1. AlNbTiN in P-6m2, hexagonal: r²SCAN unit cell volume (8 atoms) 108.5 Å³
2. CdMgZnO3 in Cm: MACE-MPA-0 (machine-learned potential) cell volume V (Z = 4) 328.8 Å³
3. B2 MgSc in Pm-3m, cubic: r²SCAN volume of the unit cell 46.60 Å³, number of atoms in the cell 2, volume per atom 23.30 Å³
4. In$_{2}$Sr$_{3}$O$_{5}$Br$_{2}$ in I4/mmm, tetragonal: r2SCAN+rVV10 volume of the conventional unit cell 435.6 Å³, number of formula units Z 2
5. GaAgCa$_{2}$ in Amm2, orthorhombic: r²SCAN cell volume 211.0 Å³, number of atoms in the cell 8
6. LuOBr in P4/nmm, tetragonal: vdW-DF3-opt2 unit cell volume 117.1 Å³, number of formula units Z 2, volume per atom 19.51 Å³
7. Nb$_{2}$La$_{2}$PbO$_{9}$ in I4/mmm, tetragonal: MACE-MPA-0 (machine-learned potential) unit cell volume 408.0 Å³, number of atoms in the cell 28
8. Al$_{3}$Mg$_{6}$BS$_{12}$ in Pm, monoclinic: GGA-PBE unit cell volume 447.7 Å³, number of formula units Z 1, volume per atom 20.35 Å³
9. Ni$_{5}$Co$_{3}$ in Cmmm, orthorhombic: r²SCAN unit cell volume 169.9 Å³, number of formula units Z 2
10. monoclinic YK$_{3}$F$_{6}$: GGA-PBE cell volume 390.0 Å³, number of atoms in the cell 20
11. Nb$_{3}$Ta$_{3}$C$_{5}$N in Pm, monoclinic: GGA-PBE conventional cell volume 144.3 Å³, number of formula units Z 1, volume per atom 12.03 Å³
12. Pb2SSe in P4/mmm: PET-OMat-S (machine-learned potential) unit cell volume (4 atoms) 114.4 Å³